Simulation summary

Compound; Space group; Method; Result
Zn3S2Se; P3m1; Stillinger-Weber (force field); "unit cell volume 125.2 Å³; number of formula units Z 1"
CaRuC; P4/nmm; r2SCAN meta-GGA; "unit cell volume (Z = 2) 114.2 Å³; volume per atom 19.03 Å³"
Ta6Nb5; C2/m; r2SCAN meta-GGA; "unit cell volume 396.9 Å³; number of formula units Z 2"
RuAl2; Fm-3m; DFT-LDA; "unit-cell volume 193.4 Å³; number of formula units Z 4"
Ge3Si5; Cm; GFN1-xTB (tight binding); "unit cell volume 365.8 Å³; number of formula units Z 2"
Cs3AuO2; P21/c; r2SCAN+rVV10; "unit cell volume 2022 Å³; number of atoms in the cell 72"
Hf3ScSb2; P-4m2; DFT (PBEsol); "unit cell volume 127.6 Å³; number of atoms in the cell 6"
RaThN2; R-3m; r2SCAN meta-GGA; "conventional cell volume (hexagonal axes) 248.6 Å³; number of atoms in the cell 12"
ZnPbSn2P3Sb; P1; DFT-LDA; "unit cell volume 206.9 Å³; number of formula units Z 1; volume per atom 25.87 Å³"
ZnLu2O4; I4/mmm; MACE-MPA-0 (machine-learned potential); unit cell volume (Z = 2) 168.2 Å³
Pb2Zn2SeTe3; P-4m2; PBEsol+D3(BJ); "volume of the conventional unit cell 257.0 Å³; number of formula units Z 1; volume per atom 32.12 Å³"
orthorhombic PtSi; Pnma; DFT (PBE); "unit cell volume 123.1 Å³; number of formula units Z 4; volume per atom 15.39 Å³"
Sc2Ti6AsP3; Amm2; r2SCAN meta-GGA; unit cell volume (24 atoms) 383.4 Å³
AgGaSnO2; C2/m; r2SCAN+rVV10; "unit cell volume 624.8 Å³; number of atoms in the cell 40"
chalcopyrite AgAlS2; -; r2SCAN meta-GGA; "unit cell volume 338.6 Å³; number of formula units Z 4"
CdMg3Sn2O8; Imm2; PET-OMat-S (machine-learned potential); "volume of the conventional unit cell 353.6 Å³; number of formula units Z 2"